Simulation summary

crystal  symmetry  method  remark  photon energy hν at the 1 per micron onset of direct absorption [eV]  calculated absorption onset relative to the band gap [eV]  photon energy hν at the 10 per micron onset of direct absorption [eV]  direct optical absorption coefficient α at λ = 589 nm [per μm]  ideal solar cell efficiency η (thickness L = 0.5 μm, direct absorption) [%]
(H₃O)₄(SO₄)₂·9H₂O  Cm, #8  r²SCAN+rVV10 shifted to the HSE06 gap  -  8.21  0.98  9.23  0.00  0.0
Ga(PHS3)(SH)  P1  r²SCAN+rVV10 shifted to the HSE06 gap  -  3.52  0.11  4.19  0.00  1.1
Cs₃YF₆  I4/mmm, #139  r²SCAN shifted to the HSE06 gap  -  7.55  0.24  9.38  0.00  0.0
LaCuBr₄  C2/c, #15  r²SCAN+rVV10 shifted to the HSE06 gap  -  4.09  0.14  4.23  0.00  0.0
GaAmTeO₆  P-31c, #163  r²SCAN shifted to the HSE06 gap  -  3.29  0.08  3.35  0.00  1.8
Cs3Mg2Br7  I4/mmm  r²SCAN+rVV10 shifted to the HSE06 gap  -  4.74  0.26  6.14  0.00  0.0
Gd-211 (Gd211)  -  r²SCAN shifted to the HSE06 gap  -  3.74  0.11  3.74  0.00  0.4
HfVF₆  C2/m, #12  r²SCAN+U shifted to the HSE06 gap  -  4.23  0.23  4.28  0.00  0.0
RbNaPoCl₆  P312, #149  r²SCAN shifted to the HSE06 gap+SOC  -  3.28  0.01  3.29  0.00  2.4
C₁₄H₁₁DyN₂O₁₁  P-1, #2  r²SCAN+rVV10 shifted to the HSE06 gap  4f levels left out  3.93  0.08  4.03  0.00  0.1
RbTlSbF₅  Cmcm, #63  r²SCAN shifted to the HSE06 gap  -  5.40  0.01  5.76  0.00  0.0
LiSrNb₂O₆F  I-4m2, #119  r²SCAN shifted to the HSE06 gap  -  4.16  0.77  4.44  0.00  0.0
C11H12AgBrN2  P-1  r²SCAN+rVV10 shifted to the HSE06 gap  -  4.05  0.18  4.07  0.00  0.0
Rb₃Nd₂PmS₆  C2/m, #12  r²SCAN+rVV10 shifted to the HSE06 gap  4f levels left out  3.59  0.46  3.69  0.00  0.8
V₂O₂BrCl  Pmm2, #25  r²SCAN+U+rVV10 shifted to the HSE06 gap  -  3.18  0.40  3.29  0.00  2.8
TlGaBr₄  P2₁/c, #14  r²SCAN+rVV10 shifted to the HSE06 gap  -  4.77  0.16  5.06  0.00  0.0